Calculated properties

Within SevenNet-l3i5 (machine-learned potential), InGaPSb [P3m1] is found to have a cell volume (4 atoms) of 112.5 Å³.
monoclinic HfO2 [P21/c] was studied in MACE-MPA-0+D3(BJ) (machine-learned potential), where its cell volume (12 atoms) equals 138.8 Å³ and its volume per atom equals 11.57 Å³.
Within HSE, BaSrGe [F-43m, #216] is found to have a cell volume of 490.5 Å³, a number of atoms in the cell of 12 and a volume per atom of 40.88 Å³.
Within PET-OMat-S (machine-learned potential), YSc2N3 [I4/mmm] is found to have a cell volume of 152.3 Å³ and a number of atoms in the cell of 12.
Within HSE06+D3(BJ), ZrSSe [P-3m1, #164] is found to have a cell volume (Z = 2) of 135.3 Å³.
Within CHGNet 0.3.0 (machine-learned potential), NbCrN [P4/nmm, #129] is found to have a cell volume of 68.17 Å³ and a number of formula units Z of 2.
Ti2TaRh [P4/mmm, #123] was studied in GGA-PBEsol, where its cell volume equals 62.42 Å³, its number of atoms in the cell equals 4 and its volume per atom equals 15.61 Å³.
Within GGA-PBEsol, AgHg2AlS4 [I-42m, #121] is found to have a cell volume of 366.8 Å³, a number of atoms in the cell of 16 and a volume per atom of 22.92 Å³.
Nd2InTl [P4/mmm, #123] was studied in PBEsol+U, where its cell volume (4 atoms) equals 124.1 Å³.
Within r²SCAN+rVV10, Fe2As (diiron arsenide) [P4/nmm, #129] is found to have a cell volume (6 atoms) of 82.68 Å³.
Bi2OS2 [P4/nmm, #129] was studied in r²SCAN+D3(BJ), where its cell volume equals 216.6 Å³ and its number of atoms in the cell equals 10.
Within GGA-PBEsol, Ti2PtAl3 [P3m1, #156] is found to have a cell volume (6 atoms) of 95.81 Å³.
Within r²SCAN, CoO (cobalt monoxide) [R-3m, #166] is found to have a cell volume (hexagonal axes, Z = 6) of 117.1 Å³ and a volume per atom of 9.760 Å³.
AgCuSb2 [Amm2] was studied in r²SCAN, where its cell volume (8 atoms) equals 188.8 Å³.
Na2RuO3 [C2/m, #12] was studied in GGA-PBE, where its cell volume equals 278.9 Å³ and its number of atoms in the cell equals 24.
C15H19NO3S [P-1, #2] was studied in r²SCAN+rVV10, where its cell volume (78 atoms) equals 666.9 Å³.
Within GFN1-xTB (tight binding), Ga2AlP3 [I-4m2, #119] is found to have a cell volume of 265.3 Å³ and a number of formula units Z of 2.
wurtzite mercuric sulfide was studied in vdW-DF-cx, where its cell volume (4 atoms) equals 104.5 Å³.
tetragonal diiron boride [I4/mcm, #140] was studied in GGA-PBEsol, where its cell volume (12 atoms) equals 104.8 Å³.
AlGaN2 [P3m1, #156] was studied in PET-MAD-S 1.6 (machine-learned potential), where its cell volume equals 43.62 Å³ and its number of atoms in the cell equals 4.
HfTeS4 [P2/m, #10] was studied in r²SCAN+rVV10, where its cell volume (6 atoms) equals 142.0 Å³.
BaSrPdPtH8 [Cm, #8] was studied in MS1, where its cell volume (Z = 2) equals 324.9 Å³.
L21 VMn2Si was studied in BLYP, where its cell volume (16 atoms) equals 188.6 Å³ and its volume per atom equals 11.79 Å³.
Within SOGGA, K2MgSnTe4 [I-42m, #121] is found to have a cell volume of 516.8 Å³ and a number of atoms in the cell of 16.